Task: estimate the r2SCAN+rVV10 result for Cl1 In1 O1 (No. 59).
Answer: rms vibrational amplitude of indium along a single axis at T = 0 K 0.035 Å, rms vibrational amplitude of oxygen along a single axis at T = 0 K 0.055 Å and rms vibrational amplitude of chlorine along a single axis at T = 0 K 0.062 Å

Q: What does r²SCAN give for Ni2 P4 Zr9 (No. 127)?
A: The rms vibrational amplitude of zirconium along a single axis at T = 0 K is 0.036 Å, the rms vibrational amplitude of nickel along a single axis at T = 0 K is 0.043 Å and the rms vibrational amplitude of phosphorus along a single axis at T = 0 K is 0.045 Å.